Calculated properties

| Formula | Space group | Case | Functional | Remark | Result |
|---|---|---|---|---|---|
| Zr3NiIrPtAl3 | P-6 | - | r²SCAN | - | L* 80; CIELAB a* (+ red, − green) -4; b* value 4; CIELAB chroma 6 |
| Sr2Pd4Al5 | Pnma | - | r²SCAN | - | distance between the nearest palladium and aluminum atoms 2.47 Å; distance between the nearest strontium and palladium atoms 2.97 Å |
| Sc2InAlN4 | C2/m | - | GGA-PBEsol | doubtful | electron effective mass 0.61 m_0 |
| RaCe2Te3 | P-3m1 | - | r2SCAN+rVV10 | - | Ce atomic magnetic moment μ(Ce) 1.18 Bohr magnetons |
| V2Pd8Cu | Immm | - | r²SCAN | - | mean Bader basin volume V_Bader of V 9.5 Å³; mean Bader basin volume V_Bader of Pd 16.5 Å³; mean Bader basin volume V_Bader of Cu 11.4 Å³ |
| Zr4V2In3C3 | C2/c | - | r²SCAN | - | formation energy -0.65 eV/atom |
| Ti5S2 | C2/c | - | r²SCAN | - | computed energy band gap 0.00 eV |
| CaTi2Sb2O | P4/mmm | - | r²SCAN | - | partial DOS of Ca 3d states at E_F per eV and Ca atom 0.045; partial DOS of Ti 3d states at E_F per eV and Ti atom 0.25; partial DOS of Sb 5s states at E_F per eV and Sb atom 0.005; partial DOS of Sb 5p states at E_F per eV and Sb atom 0.16; partial DOS of O 2p states at E_F per eV and O atom 0.019 |
| SrInAlTe4 | P4/nbm | on the lattice of BaInAlTe4 | HSE | - | computed lowest direct bandgap 1.713 eV |
| Hg2Al3GaSe4 | Cm | - | GW (G₀W₀@PBEsol) | doubtful: the cells may differ in a second way, such as a distortion that only some of them made, so their differences needn't come from the stated change | computed energy band gap 1.93 eV |
| Cu2Zn6Al | C2/m | - | r²SCAN | - | Al NQCC (absolute value) 7.29 MHz; position of the highest-frequency peak in the aluminum NQR spectrum 2.13 MHz |
| Pm-3m TlBr(110) on Pm-3m BaSnO3(110), fit 4 | - | - | r2SCAN+rVV10 with HSE06 band edges | - | VBM of the film relative to the substrate 1.20 eV; CBM of the film relative to the substrate 0.467 eV |
| W5Mo4 | I4/mmm | ε_biax = -1% in the (100) plane | PET-OMAD-S (machine-learned potential) | - | wavenumber of the lowest-lying optical phonon at the Brillouin zone centre (negative if imaginary) 120.0 1/cm |
| V8W (101) | I4/mmm | thickness t = 11.3 Å | SG4 | - | DOS within ~0.2 eV of E_F 1.335 states/eV per atom |
| Y2CuGaGe2 | Pmm2 | - | r²SCAN | - | Drude plasma frequency 3.75 eV; root mean square (RMS) electron velocity on the Fermi surface 5.30 ×10⁵ m/s; electrical resistivity times electron MFP 19.8 ×10⁻¹⁶ Ω m²; minimum plasma frequency 3.54 eV; ħω_p (max) 4.08 eV; resistivity–mean free path product along the best axis 16.7 ×10⁻¹⁶ Ω m² |
| Ca2InSi2 | Cmmm | - | r²SCAN | - | unscreened plasma energy of the conduction electrons 4.54 eV; minimum unscreened ħω_p over polarizations 4.32 eV; energy of the lowest-lying plasmon 12.78 eV; plasmonic figure of merit −ε′/ε″ at 633 nm 0.11; solar-weighted absorptance of an optically thick sample 47 %; VLT (10 nm film) 30 % |
| V6IrSb | Pm-3 | - | r²SCAN | - | avg. Bader charge (V) 0.63 e; avg. Bader charge (Ir) -2.39 e; avg. Bader charge (Sb) -1.40 e |
| V3Ru5 | Cmmm | - | r²SCAN | - | single-crystal elastic constant C11 364 GPa; single-crystal elastic constant C12 243 GPa; single-crystal elastic constant C13 241 GPa; single-crystal elastic constant C22 394 GPa; single-crystal elastic constant C23 202 GPa; single-crystal elastic constant C33 406 GPa |
| ZnScMoS4 | Imma | - | r²SCAN | - | crystallographic density D_x 4.01 g cm⁻³; decomposition energy ΔE_d (compound minus competing phases) 86 meV atom⁻¹; cohesive energy E_c 4.57 eV/atom |
| Sn4SeS3 | Cm | Cm order with 40% unlike pairs | PET-MAD-S 1.6 (machine-learned potential) | doubtful: it includes the strain energy of another functional's geometry | energy relative to the Cm ordering with 50% unlike pairs 0.282 meV atom⁻¹ |
| MgGa2Se2S2 | R-3m | - | r2SCAN+rVV10 | - | bulk modulus 39 GPa |
| Pb2Cd2SnSe5 | P-1 | - | PET-MAD-S 1.6 (machine-learned potential) | - | cell volume per atom 26.4 Å³/atom |
| CsGdZnSe3 | Cmcm | - | r2SCAN+rVV10 | - | bulk modulus 28 GPa |
| V2Te2O9 | Fdd2 | - | r²SCAN | - | maximum longitudinal piezoelectric coefficient e_33* 1.79 C/m²; maximum longitudinal piezoelectric coefficient d_33* 20.2 pC/N; highest piezoelectric d constant for shear deformation 20.1 pC/N; abs(d_h) 20.4 pC/N; largest longitudinal open-circuit electric field per unit uniaxial stress 114 mV m/N; highest thickness coupling coefficient k_t² 20.1 % |